Computed values

FrMo3O8 (space group #164); PBEsol, harmonic, at constant volume; constant-volume heat capacity at 298 K (PBEsol, harmonic approximation) 232 J/(mol K)
CaN2 (space group #139); PBEsol, harmonic, at constant volume; constant-volume heat capacity at 298 K (PBEsol, harmonic approximation) 58.8 J/(mol K)
HP1-SiS2 (space group #14); PBEsol, harmonic, at constant volume; constant-volume heat capacity at 298 K (PBEsol, harmonic approximation) 61.2 J/(mol K) [lab value: SiS2 (Ibam): heat capacity 77.5 J/(mol K) (298 K)]
Ta2N3 (space group #115); PBEsol, harmonic, at constant volume; constant-volume heat capacity at 298 K (PBEsol, harmonic approximation) 87.5 J/(mol K)
LiLuO2 (space group Pmmn); PBEsol, harmonic, at constant volume; constant-volume heat capacity at 298 K (PBEsol, harmonic approximation) 81.2 J/(mol K)
SrCdBiH (space group #156), element: Sr; PBEsol, harmonic, at constant volume; constant-volume heat capacity at 298 K (PBEsol, harmonic approximation) 84.4 J/(mol K)
RbCdP (space group P-6m2), element: Rb; PBEsol, harmonic, at constant volume; constant-volume heat capacity at 298 K (PBEsol, harmonic approximation) 71.4 J/(mol K)
LaPt2Si2 (space group #129); PBEsol, harmonic, at constant volume; constant-volume heat capacity at 298 K (PBEsol, harmonic approximation) 115.0 J/(mol K)
Mg3Pt2Be3 (space group #166), element: Pt; PBEsol, harmonic, at constant volume; constant-volume heat capacity at 298 K (PBEsol, harmonic approximation) 170.4 J/(mol K)
Pt4Be3 (space group P4/mmm); PBEsol, harmonic, at constant volume; constant-volume heat capacity at 298 K (PBEsol, harmonic approximation) 148.4 J/(mol K)
WPdP8 (space group #163); PBEsol, harmonic, at constant volume; constant-volume heat capacity at 298 K (PBEsol, harmonic approximation) 210 J/(mol K)
Be2PdS3 (space group #115); PBEsol, harmonic, at constant volume; constant-volume heat capacity at 298 K (PBEsol, harmonic approximation) 115.8 J/(mol K)
Ca3Mg4Si4 (space group #71); PBEsol, harmonic, at constant volume; constant-volume heat capacity at 298 K (PBEsol, harmonic approximation) 250 J/(mol K)
PrPtSb (space group #186); PBEsol, harmonic, at constant volume; constant-volume heat capacity at 298 K (PBEsol, harmonic approximation) 72.9 J/(mol K)
In4Sb3Te (space group #215); PBEsol, harmonic, at constant volume; constant-volume heat capacity at 298 K (PBEsol, harmonic approximation) 194.4 J/(mol K)
ThFeNi2Pt2 (space group #65); PBEsol, harmonic, at constant volume; constant-volume heat capacity at 298 K (PBEsol, harmonic approximation) 141.6 J/(mol K)
SrZrN2 (space group R-3m); PBEsol, harmonic, at constant volume; constant-volume heat capacity at 298 K (PBEsol, harmonic approximation) 82.8 J/(mol K)
Ta2Sn (space group Pnma), element: Sn; PBEsol, harmonic, at constant volume; constant-volume heat capacity at 298 K (PBEsol, harmonic approximation) 72.0 J/(mol K)
KZnAs (space group P63/mmc), element: K; PBEsol, harmonic, at constant volume; constant-volume heat capacity at 298 K (PBEsol, harmonic approximation) 72.0 J/(mol K)
NaLi2S (space group P-3m1), element: Na, at: M; PBEsol, harmonic, at constant volume; constant-volume heat capacity at 298 K (PBEsol, harmonic approximation) 87.6 J/(mol K)
Ta3Nb3BeSn2 (space group #189), element: Sn; PBEsol, harmonic, at constant volume; constant-volume heat capacity at 298 K (PBEsol, harmonic approximation) 203.4 J/(mol K)
ScNbOs2 (space group #225); PBEsol, harmonic, at constant volume; constant-volume heat capacity at 298 K (PBEsol, harmonic approximation) 92.4 J/(mol K)
NaTa(BO3)2 (space group #148); PBEsol, harmonic, at constant volume; constant-volume heat capacity at 298 K (PBEsol, harmonic approximation) 161 J/(mol K)
CsAc2CuS4 (space group Cmcm), element: Cu; PBEsol, harmonic, at constant volume; constant-volume heat capacity at 298 K (PBEsol, harmonic approximation) 189.6 J/(mol K)